First-principles data

VZrB4 (space group P6/mmm) was studied in r2SCAN meta-GGA, where its interband part of Im ε(ω) at a photon energy of 3 eV equals 13 and its interband part of Im ε(ω) at a photon energy of 5 eV equals 9.2.
Within HSE06 hybrid DFT, a defect pair of substitutional oxygen on the fluorine site and substitutional oxygen on the fluorine site (OF–OF) in α-CaF2 is found to have a pair binding energy for EF at midgap (energy released on pairing) of 0.54 eV, a pair binding energy for EF at the CBM (energy released on pairing) of -0.67 eV and a pair binding energy for neutral defects (energy released on pairing) of 1.61 eV.
SnIn2SiP4 (space group Fmm2) was studied in r2SCAN meta-GGA, where its maximum phonon wavenumber equals 490 cm-1, its mean phonon frequency equals 220 cm-1, its Debye temperature from the first moment of the phonon density of states equals 422 K, its widest gap in the phonon density of states equals 64 cm-1, its ZPVE equals 40.9 meV atom⁻¹ and its constant-volume specific heat capacity at 298 K equals 0.355 J/(g K).
Within r2SCAN meta-GGA, Ni3ScSi2 (space group Pmmn) is found to have an enthalpy of formation of -0.74 eV per atom.
AlGa3Au2 (space group C222_1) was studied in r2SCAN meta-GGA, where its mass per unit volume equals 9.73 g/cm^3, its energy relative to competing phases equals 43 meV atom⁻¹, its cohesive energy per atom equals 3.39 eV per atom and its electronic density of states at the Fermi level N(EF) equals 0.28 per eV per atom.
Sb2Se5 (space group Fdd2) was studied in MS0, where its calculated bandgap equals 1.45 eV.
CoMgScY (space group P4mm) was studied in r2SCAN meta-GGA, where its main component Vzz of the EFG tensor at Y equals -1.57 ×10²¹ V/m², its EFG asymmetry (Y) equals 0.00, its main component Vzz of the EFG tensor at Sc equals 1.97 ×10²¹ V/m², its EFG asymmetry (Sc) equals 0.00, its magnitude of the Sc quadrupole coupling constant equals 10.5 MHz and its max. NQR freq. (Sc) equals 2.24 MHz.
Ba6Ga2O (space group P21/c) was studied in r2SCAN meta-GGA (remark: the magnetic order is undecided), where its largest local moment equals 0.07 μB, its μ0M equals 0.04 T and its Fermi-level spin polarization magnitude equals 4 %.
Within r2SCAN meta-GGA, BaH2SiP4O14 (space group P-1) (at T = 600 K) is found to have a κph of 1.8 W/(m K), a monoisotopic lattice thermal conductivity of 1.8 W/(m K), a lattice component of thermal diffusivity of 0.62 mm²/s and an isochoric volumetric heat capacity of 2.85 MJ/(m³ K).
A 2D sheet of SnV2HfS8 (space group Pm) (N = 2 layers) was studied in DFT-LDA, where its DOS near EF (about ±0.2 eV) equals 0.532 states/eV per atom, its DOS spin polarization near EF equals 44.07 % and its largest single-site spin moment (m_max) equals 0.867 μB.
cubic perovskite NbKO3 was studied in r2SCAN meta-GGA, where its cell length a equals 3.996 Å. Experimentally, it has a = 4.007 Å (perovskite, single lattice constant given, cubic cell implied).
Within r²SCAN+rVV10, orthorhombic titanium digermanide (010) grown on rhombohedral zinc metagermanate (0001) is found to have a shortest interatomic distance across the interface of 2.46 Å and an interface dipole Δ of 0.50 eV.